crystal, space group, functional, result
AgCoSe2, R-3m, DFT (r2SCAN), silver 4d occupation number per atom 9.8; occupied Ag 4d band centre relative to the VBM -4.44 eV; cobalt 3d occupation number per atom 7.7; occupied Co 3d band centre relative to the VBM -1.98 eV; selenium 4p occupation number per atom 4.5; occupied Se 4p band centre relative to the VBM -3.84 eV
C4H4N4O2, Pccn, r2SCAN+rVV10, nitrogen 2p occupation number per atom 3.3; occupied N 2p band centre relative to the VBM -4.79 eV
YPt2Cu3, P6/mmm, DFT (r2SCAN), yttrium 4d occupation number per atom 2.0; band center ε_4d − EF of occupied Y states -3.21 eV; platinum 5d occupation number per atom 9.2; band center ε_5d − EF of occupied Pt states -3.35 eV; copper 3d occupation number per atom 9.7; band center ε_3d − EF of occupied Cu states -2.91 eV
HfTaMoIr, F-43m, DFT (r2SCAN), iridium 5d occupation number per atom 7.8; band center ε_5d − EF of occupied Ir states -4.04 eV
TiV3N4, Pm-3m, DFT (r2SCAN), titanium 3d occupation number per atom 2.4; band center ε_3d − EF of occupied Ti states -4.58 eV; vanadium 3d occupation number per atom 3.4; band center ε_3d − EF of occupied V states -3.16 eV; nitrogen 2p occupation number per atom 4.2; band center ε_2p − EF of occupied N states -5.46 eV
zinc nitride fluoride, I-42d, DFT (r2SCAN), zinc 3d occupation number per atom 10; occupied Zn 3d band centre relative to the VBM -5.24 eV; nitrogen 2p occupation number per atom 4.9; occupied N 2p band centre relative to the VBM -2.15 eV; fluorine 2p occupation number per atom 5.8; occupied F 2p band centre relative to the VBM -5.06 eV
CaY2Au6, P6/mmm, DFT (r2SCAN), yttrium 4d occupation number per atom 2.1; band center ε_4d − EF of occupied Y states -2.79 eV; gold 5d occupation number per atom 9.7; band center ε_5d − EF of occupied Au states -4.65 eV
Sr3Pt2Sn4, C2/m, DFT (r2SCAN), platinum 5d occupation number per atom 9.3; band center ε_5d − EF of occupied Pt states -3.11 eV; tin 5s occupation number per atom 1.6; band center ε_5s − EF of occupied Sn states -7.72 eV; tin 5p occupation number per atom 3.1; band center ε_5p − EF of occupied Sn states -2.82 eV
Li2CaMnCl6, R3, r2SCAN+U, manganese 3d occupation number per atom 5.2; occupied Mn 3d band centre relative to the VBM -2.51 eV; chlorine 3p occupation number per atom 5.7; occupied Cl 3p band centre relative to the VBM -1.90 eV
Y4AuZn2Al, R-3m, DFT (r2SCAN), aluminum 3p occupation number per atom 2.6; band center ε_3p − EF of occupied Al states -1.95 eV
Au7GaAl2, C2/c, DFT (r2SCAN), aluminum 3p occupation number per atom 2.4; band center ε_3p − EF of occupied Al states -4.66 eV
LaHS, P63/mmc, DFT (r2SCAN), lanthanum 5d occupation number per atom 1.8; lanthanum 4f occupation number per atom 0.2; occupied La 4f band centre relative to the VBM -0.83 eV; hydrogen 1s occupation number per atom 1.1; occupied H 1s band centre relative to the VBM -1.42 eV; sulfur 3p occupation number per atom 4.7